Task: estimate the r2SCAN meta-GGA result for ullmannite nickel antimony sulfide.
Answer: D(EF) 0.40 per eV per atom